First-principles data

Pt (space group Fm-3m); B3LYP; net spin moment: 0.53 Bohr magnetons per atom
Ni2In-type CoMnGe, +2.4% equibiaxial strain in (10-10), other strain components zero; PBEsol; net spin moment: 1.00 Bohr magnetons per atom; vs experiment: unstrained CoMnGe (Ni2In type, P63/mmc): saturation moment per atom 0.92 μB (approximate)
Ni5Co2Fe5 (space group C2/m); PBEsol; net spin moment: 1.61 Bohr magnetons per atom
Ni2Zr2Hf3 (space group C2/m); r2SCAN; net spin moment: 0.00 Bohr magnetons per atom
MoFeIrSi (space group R3m); r2SCAN; net spin moment: 0.00 Bohr magnetons per atom
AlCuSi2P4 (space group Pc); HSE06; net spin moment: 0.00 Bohr magnetons per atom
PtCe (space group Cmcm), +2.4% uniaxial deformation along [100]; PBEsol; net spin moment: 0.21 Bohr magnetons per atom
Bi2Zn3LaSb (space group R3m); r2SCAN+D4; net spin moment: 0.00 Bohr magnetons per atom
berlinite AlPO4 (space group P3121); HSE06; net spin moment: 0.00 Bohr magnetons per atom
Ga4Cu3LaO12 (space group Im-3); r2SCAN; net spin moment: 0.00 Bohr magnetons per atom
Li2MnGeBr6 (space group R3); r2SCAN+U+rVV10; net spin moment: 0.00 Bohr magnetons per atom
PtCr2WC (space group P4/mmm), biaxially strained by -0.5% in the (001) plane; PBEsol+SOC; net spin moment: 0.00 Bohr magnetons per atom
MoMgLiN3 (space group Cc); r2SCAN; net spin moment: 0.00 Bohr magnetons per atom
HfTiO4 (space group P212121); r2SCAN; net spin moment: 0.00 Bohr magnetons per atom
Pt2NbTi5 (space group P-4m2); r2SCAN; net spin moment: 0.00 Bohr magnetons per atom
In16AgTi47 (space group Cm); r2SCAN (remark: the magnetic order is undecided); net spin moment: 0.00 Bohr magnetons per atom
Ga3NiO3 (space group Cm); r2SCAN; net spin moment: 0.00 Bohr magnetons per atom
Bi2RuO6 (space group P42/mnm); r2SCAN; net spin moment: 0.00 Bohr magnetons per atom
PuLiO2 (space group P21/c); r2SCAN+U; net spin moment: 0.00 Bohr magnetons per atom
TiPb6O8 (space group P21/c); SCAN; net spin moment: 0.00 Bohr magnetons per atom
Er3TlS (space group Pnma); r2SCAN (remark: 4f moments left out; the magnetic order is undecided); net spin moment: 0.15 Bohr magnetons per atom
Y5Si2 (space group C2/c); r2SCAN; net spin moment: 0.00 Bohr magnetons per atom
NbTi2Hf (space group P21/m); r2SCAN; net spin moment: 0.00 Bohr magnetons per atom
Ba6Sr7Ca16 (space group Fm-3m); r2SCAN; net spin moment: 0.02 Bohr magnetons per atom